Calculated properties

tetragonal CsO2 (space group I4/mmm)
functional: DFT (r2SCAN)
cell volume: 143.5 Å³
number of atoms in the cell: 6

trigonal NaCu3SSe (space group P3m1)
functional: DFT (LDA)
cell volume: 119.2 Å³
number of atoms in the cell: 6
volume per atom: 19.87 Å³

AgCuHgSnS4 (space group I-4)
functional: DFT (r2SCAN)
cell volume (Z = 2): 366.9 Å³

triclinic InAl4AsPSb3 (space group P1)
functional: DFT (r2SCAN)
cell volume: 269.8 Å³
number of atoms in the cell: 10

AgSO3 (space group C2/m)
functional: r2SCAN+D3(BJ)
cell volume: 307.2 Å³
number of formula units Z: 4

trigonal PbTiMoO6 (space group P312)
functional: DFT (r2SCAN)
cell volume: 122.7 Å³
number of atoms in the cell: 9
volume per atom: 13.63 Å³

orthorhombic In3AlSbN3 (space group Pmm2)
functional: hybrid DFT (HSE06)
cell volume (8 atoms): 142.6 Å³

Ba2LaTaO6 (space group C2/m)
functional: SevenNet-l3i5+D3(BJ) (machine-learned potential)
cell volume: 325.6 Å³
number of atoms in the cell: 20

orthorhombic ScPdAl (space group Pnma)
functional: DFT (r2SCAN)
cell volume: 210.7 Å³
number of formula units Z: 4
volume per atom: 17.56 Å³

cubic BiCoSe (space group P213)
functional: r2SCAN+rVV10
cell volume (12 atoms): 227.4 Å³

cubic ZnSiO3 (zinc metasilicate) (space group Pm-3m)
functional: DFT (LDA)
cell volume (5 atoms): 42.26 Å³

Hf2TlC MAX phase
functional: OFR2
cell volume: 139.4 Å³
number of atoms in the cell: 8

HfTi2O (space group Cmmm)
functional: DFT (r2SCAN)
cell volume: 116.0 Å³
number of atoms in the cell: 8

hexagonal NaBeSb (space group P-6m2)
functional: ωB97X
cell volume (Z = 1): 73.80 Å³

orthorhombic Mg3Zn2Se2Te3 (space group Imm2)
functional: DFT (r2SCAN)
cell volume: 577.1 Å³
number of formula units Z: 2

tetragonal Be3CoO4 (space group I-42m)
functional: PET-OMat-S (machine-learned potential)
cell volume (Z = 2): 130.4 Å³

orthorhombic Cr2MoIr6Zn3 (space group Cmmm)
functional: hybrid DFT (HSE06)
cell volume: 325.3 Å³
number of formula units Z: 2
volume per atom: 13.55 Å³

orthorhombic W2S3Se (space group Pmn21)
functional: PET-OMAD-S+D3(BJ) (machine-learned potential)
cell volume: 205.6 Å³
number of formula units Z: 2

Pd2HfIn (space group Fm-3m)
functional: DFT (LDA)
cell volume: 267.7 Å³
number of atoms in the cell: 16

Xe (space group P63/mmc)
functional: r2SCAN+D4
cell volume: 124.1 Å³
number of atoms in the cell: 2

SrNiGeSi2 (space group I4mm)
functional: DFT (r2SCAN)
cell volume (Z = 2): 176.7 Å³
volume per atom: 17.67 Å³

orthorhombic Ca2SnS4 (space group Pbam)
functional: r2SCAN+D3(BJ)-ATM
cell volume: 315.3 Å³
number of atoms in the cell: 14

Pd2Al (space group Pnma)
functional: DFT-PBEsol
cell volume: 169.6 Å³
number of atoms in the cell: 12

Sn3C2 (space group R3m)
functional: rev-vdW-DF2
cell volume (hexagonal axes, Z = 6): 592.5 Å³
volume per atom: 19.75 Å³